DFT results

| Formula | Space group | Theory | Result |
|---|---|---|---|
| K₃MnCl₆ | P2₁/c, no. 14 | r2SCAN+U+rVV10 | ΔE_hull 31 meV atom⁻¹; density ρ 2.33 g/cm3 |
| Ni₂Mn₃Sb(PO₄)₆ | P1, no. 1 | r2SCAN+U | ΔE_hull 55 meV atom⁻¹; density ρ 3.73 g/cm3; ΔH_f (incl. SOC) -2.153 eV per atom |
| SbPoBr | P3m1, no. 156 | r2SCAN+rVV10 | ΔE_hull 0.0 meV atom⁻¹; E_coh 2.60 eV per atom; density ρ 6.74 g/cm3; ΔH_f (incl. SOC) -0.315 eV per atom |
| CrTiAsO₆ | P-31c, no. 163 | r2SCAN+U | ΔE_hull 84 meV atom⁻¹; density ρ 5.09 g/cm3 |
| FrCeSe₂ | R-3m, no. 166 | r2SCAN+rVV10 | ΔE_hull 0.0 meV atom⁻¹; density ρ 6.04 g/cm3; ΔH_f (incl. SOC) -1.981 eV per atom |
| Rb₃UCl₇ | Cm, no. 8 | r2SCAN+U | ΔE_hull 30 meV atom⁻¹; density ρ 3.24 g/cm3 |
| AuPI₃ | P-1, no. 2 | r2SCAN+rVV10 | ΔE_hull 42 meV atom⁻¹; E_coh 2.39 eV per atom; density ρ 6.05 g/cm3; ΔH_f (incl. SOC) -0.043 eV per atom |
| TlIO4 | I41/a | r²SCAN | ΔE_hull 140 meV atom⁻¹; E_coh 2.81 eV per atom; density ρ 5.93 g/cm3; ΔH_f (incl. SOC) -0.318 eV per atom |